Formula	Space group	Method	Frequency of the highest optical mode at the Γ point (LO–TO splitting included) [cm⁻¹]
Fe5(PO4)4	P-1	r2SCAN+U, with PBEsol+U's ε∞	1224